Computed values

| formula | symmetry | case | method | remark | calculated Eg [eV] | experiment |
|---|---|---|---|---|---|---|
| pyrochlore Bi2Sn2O7 | Fd-3m | - | an optimally tuned hybrid with spin-orbit coupling | - | 3.68 | Bi2Sn2O7 (phase not stated): optical gap = 2.75 eV (Tauc plot, hydrothermal powder, UV-vis diffuse reflectance) |
| Mg5ZnTe3Se3 | R3 | - | LDA | - | 1.52 | - |
| hexagonal Tm2Fe12P7 | No. 174 | - | r2SCAN | 4f levels left out | 0.00 | - |
| cubic PdTl2Br6 | No. 225 | - | HSE06 | - | 1.48 | - |
| SrIn2O4 | Pnma | - | GW (G0W0 from r²SCAN) | - | 3.86 | band gap = 3.6 eV (tunnel structure) |
| ZrRuIrAl | Imm2 | - | HSE06 | - | 0.70 | - |
| SmSc2O4Cl | P4/mmm | - | LDA+U+SOC | - | 1.83 | - |
| monoclinic Cs(NO3)2 | No. 15 | - | HSE06 | - | 0.21 | - |
| triclinic Na2AgSnCl8 | No. 2 | - | HSE06 | - | 1.61 | - |
| cubic aluminum nitride | No. 223 | - | r2SCAN | - | 3.01 | AlN (wurtzite, P63mc): band gap = 6.0 eV (300 K) |
| monoclinic Tl2MgPu3O12 | No. 12 | - | r2SCAN | - | 0.94 | - |
| orthorhombic RbAgGaF5 | No. 47 | with the lattice vectors of RbKGaF5 | DD-RSH-CAM | - | 9.50 | - |